{"compound": "YBiWO6 (yttrium bismuth tungsten oxide)", "space_group": "P-31c, trigonal", "method": "r2SCAN + spin-orbit coupling", "magnitude of the valence-band spin splitting [meV]": 0.00, "coefficient α of the SOC-induced valence-band spin splitting [eV Å]": 0.00, "conduction-band spin splitting [meV]": 0.00, "k-linear conduction-band spin-splitting coefficient [eV Å]": 0.00}